Simulation summary

With DFT (r2SCAN), we obtain for tetragonal zircon BiVO4 in I41/amd a unit cell volume of 343.6 Å³, a number of formula units Z of 4 and a volume per atom of 14.32 Å³.
With r²SCAN+rVV10, we obtain for Rb2LiCuCl6 in Fm-3m a conventional cell volume of 934.0 Å³, a number of formula units Z of 4 and a volume per atom of 23.35 Å³.